formula  symmetry  functional  result
Pt2Ge3(100) [Pnma]/Zr(10-10) [P6_3/mmc] junction  -  r²SCAN+rVV10  minimum atom–atom distance between film and substrate 2.58 Å
Ag2Au  C2/m, no. 12  DFT (r2SCAN)  average atomic basin volume of silver from Bader analysis 16.5 Å3; average atomic basin volume of gold from Bader analysis 19.1 Å3
Mg4GaSi3  Pmm2  DFT (r2SCAN)  bare conduction-electron plasma energy Ep 4.75 eV; minimum unscreened plasma energy over polarizations 3.95 eV; lowest plasmon excitation energy 14.66 eV; solar absorptance of an opaque sample 47 %; VLT (10 nm film) 22 %; width of the energy range where the principal components of Re ε differ in sign 0.00 eV
KCr(SO4)2 (potassium chromium(III) sulfate)  P-3, no. 147  r²SCAN+U  shortest S–O distance 1.45 Å; shortest Cr–O distance 1.97 Å; shortest K–O distance 2.89 Å